* cubic RaSrZrSnO6 in F-43m, 119Sn Mössbauer spectrum: r²SCAN Sn Mössbauer isomer shift with respect to CaSnO3 or SnO2 0.05 mm/s, Mössbauer quadrupole splitting of tin 0.00 mm/s
* orthorhombic La3Al3Sn2 in Cmcm, 119Sn Mössbauer spectrum: r²SCAN Sn Mössbauer isomer shift with respect to CaSnO3 or SnO2 1.74 mm/s, Mössbauer quadrupole splitting of tin 0.85 mm/s, principal EFG component V_zz at the Sn site -9.73 ×10²¹ V/m², η of the EFG at Sn 0.60
* tetragonal Ba2In7Sn in P-4m2, 119Sn Mössbauer spectrum: r²SCAN Sn Mössbauer isomer shift with respect to CaSnO3 or SnO2 2.42 mm/s, Mössbauer quadrupole splitting of tin 1.16 mm/s, principal EFG component V_zz at the Sn site -14.0 ×10²¹ V/m², η of the EFG at Sn 0.00
* triclinic FeSn(BO3)2 in P-1, 119Sn Mössbauer spectrum: r²SCAN Sn Mössbauer isomer shift with respect to CaSnO3 or SnO2 0.06 mm/s, Mössbauer quadrupole splitting of tin 0.21 mm/s, principal EFG component V_zz at the Sn site -2.54 ×10²¹ V/m², η of the EFG at Sn 0.29
* tetragonal Zr4Ru5Sn in P4/mmm, 119Sn Mössbauer spectrum: r²SCAN Sn Mössbauer isomer shift with respect to CaSnO3 or SnO2 1.29 mm/s, Mössbauer quadrupole splitting of tin 0.76 mm/s, principal EFG component V_zz at the Sn site -9.12 ×10²¹ V/m², η of the EFG at Sn 0.00
* triclinic C13H18N2O3Sn in P-1, 119Sn Mössbauer spectrum: r²SCAN+rVV10 Sn Mössbauer isomer shift with respect to CaSnO3 or SnO2 1.54 mm/s, Mössbauer quadrupole splitting of tin 4.24 mm/s, principal EFG component V_zz at the Sn site -51.0 ×10²¹ V/m², η of the EFG at Sn 0.14
* monoclinic K2SnAsH in P21/m, 119Sn Mössbauer spectrum: r²SCAN+rVV10 Sn Mössbauer isomer shift with respect to CaSnO3 or SnO2 2.17 mm/s, Mössbauer quadrupole splitting of tin 1.53 mm/s, principal EFG component V_zz at the Sn site -18.3 ×10²¹ V/m², η of the EFG at Sn 0.18
* SnTaTe2 in P63/mmc, 119Sn Mössbauer spectrum: r²SCAN+rVV10 Sn Mössbauer isomer shift with respect to CaSnO3 or SnO2 3.16 mm/s, Mössbauer quadrupole splitting of tin -0.87 mm/s, principal EFG component V_zz at the Sn site 10.5 ×10²¹ V/m², η of the EFG at Sn 0.00
* Ni3InSnSe2 in R-3m, 119Sn Mössbauer spectrum: r²SCAN Sn Mössbauer isomer shift with respect to CaSnO3 or SnO2 2.46 mm/s, Mössbauer quadrupole splitting of tin -3.03 mm/s, principal EFG component V_zz at the Sn site 36.5 ×10²¹ V/m², η of the EFG at Sn 0.00
* monoclinic CsKSnO3 in C2/c, 119Sn Mössbauer spectrum: r²SCAN Sn Mössbauer isomer shift with respect to CaSnO3 or SnO2 0.48 mm/s, Mössbauer quadrupole splitting of tin 0.93 mm/s, principal EFG component V_zz at the Sn site -9.84 ×10²¹ V/m², η of the EFG at Sn 0.96
* orthorhombic HoPdSn in Pnma, 119Sn Mössbauer spectrum: r²SCAN Sn Mössbauer isomer shift with respect to CaSnO3 or SnO2 1.65 mm/s, Mössbauer quadrupole splitting of tin -0.98 mm/s, principal EFG component V_zz at the Sn site 11.8 ×10²¹ V/m², η of the EFG at Sn 0.01
* Ca2Ir2Ga3Sn in Cm, 119Sn Mössbauer spectrum: r²SCAN Sn Mössbauer isomer shift with respect to CaSnO3 or SnO2 1.78 mm/s, Mössbauer quadrupole splitting of tin -0.95 mm/s, principal EFG component V_zz at the Sn site 11.4 ×10²¹ V/m², η of the EFG at Sn 0.08